Calculated properties

Li₂In₂SiS₆ (Cc) was studied in DFT-r2SCAN, where its temperature derivative of the valence band maximum energy at 300 K without thermal expansion equals 0.46 meV/K, its fixed-lattice zero-point renormalisation of the valence band edge equals 114 meV and its VBM renormalization at 300 K without thermal expansion equals 207 meV.
TiS₃ (P2₁/m) was studied in DFT-r2SCAN, where its temperature derivative of the conduction band minimum energy at 300 K without thermal expansion equals 0.07 meV/K, its conduction band edge shift due to zero-point motion in a fixed cell equals -2 meV and its CBM renormalization at 300 K without thermal expansion equals 16 meV.